Simulation summary

formula, method, remark, Ec(film) - Ec(substrate) [eV], lab value
cubic GaAs(110) with a cubic InP(110) overlayer, r2SCAN+rVV10 with HSE06 band edges, this method missed its lab check, -0.31, the interface of InP with GaAs: conduction band offset = 0.43 eV (in size)